First-principles data

Crystal, Space group, Theory, Mass density [g/cc], Energy above the lowest-energy combination of other phases [meV per atom], Cohesive energy [eV per atom], DOS at E_F [per eV per atom]
ThTi6N2, C2/m, DFT-r2SCAN, 6.27, 168, 5.65, 0.80